DFT results

* amorphous Ge39Sb23S38: r2SCAN+rVV10 (remark: a learned potential made the glass) vibrational specific heat (harmonic, T = 500 K) 0.354 kJ/(kg K), vibrational specific heat (harmonic, T = 600 K) 0.357 kJ/(kg K)
* amorphous Ni50W50: DFT-r2SCAN (remark: a learned potential made the glass) vibrational specific heat (harmonic, T = 100 K) 0.130 kJ/(kg K), vibrational specific heat (harmonic, T = 150 K) 0.163 kJ/(kg K), vibrational specific heat (harmonic, T = 200 K) 0.180 kJ/(kg K), vibrational specific heat (harmonic, T = 250 K) 0.188 kJ/(kg K), vibrational specific heat (harmonic, T = 300 K) 0.193 kJ/(kg K), vibrational specific heat (harmonic, T = 400 K) 0.198 kJ/(kg K)
* melt-quenched amorphous Al16.9Y9Si7.2Hf4.5O62.3: r2SCAN+rVV10 (remark: a learned potential made the glass) vibrational specific heat (harmonic, T = 100 K) 0.187 kJ/(kg K), vibrational specific heat (harmonic, T = 150 K) 0.298 kJ/(kg K), vibrational specific heat (harmonic, T = 200 K) 0.390 kJ/(kg K), vibrational specific heat (harmonic, T = 250 K) 0.464 kJ/(kg K), vibrational specific heat (harmonic, T = 300 K) 0.521 kJ/(kg K), vibrational specific heat (harmonic, T = 400 K) 0.600 kJ/(kg K)
* melt-quenched amorphous SiB0.5C3.562N1.188 (mass density 2.788 g cm⁻³): r2SCAN+rVV10 (remark: a learned potential made the glass; the alloy has partly unmixed) vibrational specific heat (harmonic, T = 100 K) 0.138 kJ/(kg K), vibrational specific heat (harmonic, T = 150 K) 0.290 kJ/(kg K), vibrational specific heat (harmonic, T = 200 K) 0.449 kJ/(kg K), vibrational specific heat (harmonic, T = 250 K) 0.601 kJ/(kg K), vibrational specific heat (harmonic, T = 300 K) 0.740 kJ/(kg K), vibrational specific heat (harmonic, T = 400 K) 0.968 kJ/(kg K)
* melt-quenched amorphous tin-germanium-antimony-selenium (5 at.% Sn, 22 at.% Ge, 14 at.% Sb and 59 at.% Se): r2SCAN+rVV10 (remark: a learned potential made the glass) vibrational specific heat (harmonic, T = 100 K) 0.210 kJ/(kg K), vibrational specific heat (harmonic, T = 150 K) 0.247 kJ/(kg K), vibrational specific heat (harmonic, T = 200 K) 0.264 kJ/(kg K), vibrational specific heat (harmonic, T = 250 K) 0.273 kJ/(kg K), vibrational specific heat (harmonic, T = 300 K) 0.278 kJ/(kg K), vibrational specific heat (harmonic, T = 400 K) 0.284 kJ/(kg K)
* amorphous nickel-niobium (71 at.% Ni and 29 at.% Nb): DFT-r2SCAN (remark: a learned potential made the glass; some cells are partly ordered) vibrational specific heat (harmonic, T = 500 K) 0.354 kJ/(kg K), vibrational specific heat (harmonic, T = 600 K) 0.357 kJ/(kg K)
* melt-quenched amorphous silicon-arsenic-selenium (38 at.% Si, 29 at.% As and 33 at.% Se): r2SCAN+rVV10 (remark: a learned potential made the glass) vibrational specific heat (harmonic, T = 500 K) 0.407 kJ/(kg K), vibrational specific heat (harmonic, T = 600 K) 0.413 kJ/(kg K)
* amorphous nickel-molybdenum-phosphorus (75 at.% Ni, 10 at.% Mo and 15 at.% P): DFT-r2SCAN (remark: a learned potential made the glass) vibrational specific heat (harmonic, T = 500 K) 0.411 kJ/(kg K), vibrational specific heat (harmonic, T = 600 K) 0.416 kJ/(kg K)
* melt-quenched amorphous (Zr0.89Ti0.11)O2: r2SCAN+rVV10 (remark: a learned potential made the glass) vibrational specific heat (harmonic, T = 100 K) 0.178 kJ/(kg K), vibrational specific heat (harmonic, T = 150 K) 0.286 kJ/(kg K), vibrational specific heat (harmonic, T = 200 K) 0.370 kJ/(kg K), vibrational specific heat (harmonic, T = 250 K) 0.432 kJ/(kg K), vibrational specific heat (harmonic, T = 300 K) 0.477 kJ/(kg K), vibrational specific heat (harmonic, T = 400 K) 0.533 kJ/(kg K)
* melt-quenched amorphous Al29.8Ca8.7B7.3O33.6N20.6: r2SCAN+rVV10 (remark: a learned potential made the glass) vibrational specific heat (harmonic, T = 100 K) 0.246 kJ/(kg K), vibrational specific heat (harmonic, T = 150 K) 0.412 kJ/(kg K), vibrational specific heat (harmonic, T = 200 K) 0.556 kJ/(kg K), vibrational specific heat (harmonic, T = 250 K) 0.675 kJ/(kg K), vibrational specific heat (harmonic, T = 300 K) 0.771 kJ/(kg K), vibrational specific heat (harmonic, T = 400 K) 0.907 kJ/(kg K)
* amorphous Si94Zr6 oxynitride with 93% N: r2SCAN+rVV10 (remark: a learned potential made the glass) vibrational specific heat (harmonic, T = 500 K) 0.891 kJ/(kg K), vibrational specific heat (harmonic, T = 600 K) 0.956 kJ/(kg K)
* amorphous cobalt-molybdenum-gallium-boron (75 at.% Co, 8 at.% Mo, 5 at.% Ga and 12 at.% B): DFT-r2SCAN (remark: a learned potential made the glass; some cells are partly ordered) vibrational specific heat (harmonic, T = 500 K) 0.421 kJ/(kg K), vibrational specific heat (harmonic, T = 600 K) 0.427 kJ/(kg K)